{"compound": "K2PbCoO4", "space_group": "#5", "method": "DFT-r2SCAN", "unit cell volume [Å³]": 290.4, "number of formula units Z": 2}
{"compound": "Cd3BeSe4", "space_group": "#160", "method": "HSE12s", "conventional cell volume (hexagonal axes) [Å³]": 620.8, "number of formula units Z": 3}
{"compound": "InGa3P2Sb2", "space_group": "Fmm2", "method": "PBE+D3(BJ)", "unit cell volume [Å³]": 827.2, "number of atoms in the cell": 32}
{"compound": "In2Ga2AlP5", "space_group": "#160", "method": "DFT-PBEsol", "unit-cell volume (hexagonal axes) [Å³]": 666.9, "number of atoms in the cell": 30}
{"compound": "MgPa2O6", "space_group": "#58", "method": "DFT-r2SCAN", "conventional cell volume [Å³]": 269.6, "number of formula units Z": 2}
{"compound": "In2O3", "space_group": "#12", "method": "DFT-PBEsol", "remark": "doubtful: it relaxed to a cell whose proportions differ from the given one's by over 8%", "conventional cell volume [Å³]": 268.7, "number of atoms in the cell": 20}
{"compound": "Ni3Au2Cd3", "space_group": "#47", "method": "DFT-r2SCAN", "unit-cell volume [Å³]": 123.8, "number of atoms in the cell": 8}
{"compound": "NaPS", "space_group": "#11", "method": "DFT-PBEsol", "unit-cell volume [Å³]": 132.0, "number of formula units Z": 2, "volume per atom [Å³]": 22.00}
{"compound": "Cs2UOCl4", "space_group": "#123", "method": "DFT-r2SCAN", "unit cell volume (8 atoms) [Å³]": 282.6, "volume per atom [Å³]": 35.32}
{"compound": "Ge2Sn4SiC", "space_group": "#38", "method": "PET-MAD-S 1.6 (machine-learned potential)", "unit cell volume (16 atoms) [Å³]": 399.8}
{"compound": "ScHf5Si4", "space_group": "#38", "method": "DFT-r2SCAN", "unit-cell volume [Å³]": 362.2, "number of atoms in the cell": 20}
{"compound": "MgZnSiO4", "space_group": "Imma", "method": "SevenNet-0 (machine-learned potential)", "unit cell volume (Z = 4) [Å³]": 276.5, "volume per atom [Å³]": 9.874}